Crystal  Space group  Theory  Absorption of a small sphere in water (400 to 700 nm) [μm²/μm³]  Absorption of a small sphere in water (700 to 1350 nm) [μm²/μm³]
Ca3Ag4In  P4/mmm  DFT-r2SCAN  36  3.6
LaRu2Ga3  Cmcm  DFT-r2SCAN  21  5.8
rhombohedral Cu₂PdRhSc₄  No. 166  DFT-r2SCAN  26  7.6
LaY5Ag4  P4/mmm  DFT-r2SCAN  31  6.4
tetragonal Al₂Ta₂Hf  No. 127  DFT-r2SCAN  13  6.7
orthorhombic IrMgY  No. 62  DFT-r2SCAN  15  4.5
monoclinic Au₁₁SrGe  No. 12  DFT-r2SCAN  24  3.6
cubic Mg₅Sc₃  No. 229  DFT-r2SCAN  23  6.4
MnPdZn2  Fm-3m  DFT-r2SCAN  27  6.2
orthorhombic NiMg₁₄Y  No. 38  DFT-r2SCAN  9.8  2.0
tetragonal SnEu₂LaN  No. 123  r2SCAN+rVV10  14  5.7
hexagonal ZnPd₆Sb₂  No. 189  DFT-r2SCAN  17  6.1
Ca3Cu4Ga4  I-43m  DFT-r2SCAN  20  5.2
tetragonal NiCo₂Si  No. 119  DFT-r2SCAN  14  4.9
Y2AsSe  R-3m  DFT-r2SCAN  7.8  28
orthorhombic PdSc  No. 63  DFT-r2SCAN  22  6.3
tetragonal ScAsTe  No. 129  DFT-r2SCAN  15  7.4
orthorhombic SnRh₅  No. 65  DFT-r2SCAN  11  2.4
orthorhombic CoNbB₃  No. 63  DFT-r2SCAN  13  3.9
Ba3Cu6Ga5  Immm  DFT-r2SCAN  23  5.3
hexagonal Sc₂NS  No. 194  DFT-r2SCAN  18  13
monoclinic Sc₄SiSe₂S  No. 10  DFT-r2SCAN  20  13
rhombohedral Au₃Pt  No. 166  DFT-r2SCAN  22  3.9
tetragonal Al₂Ni₅Zr  No. 139  DFT-r2SCAN  12  4.4